Computed values

Within r2SCAN+U, Au2RuO6 [No. 118] is found to have a conventional cell volume of 460.8 Å³ and a number of formula units Z of 4.
Within r²SCAN, La2CF [No. 166] is found to have a volume of the conventional unit cell (hexagonal axes, 12 atoms) of 235.2 Å³.
cadmium cobaltite [No. 59] was studied in r2SCAN+rVV10, where its volume of the unit cell equals 292.6 Å³ and its number of atoms in the cell equals 28.
Cu2TeI6 [No. 148] was studied in vdW-DF2, where its cell volume V (hexagonal axes) equals 1089 Å³ and its number of atoms in the cell equals 27.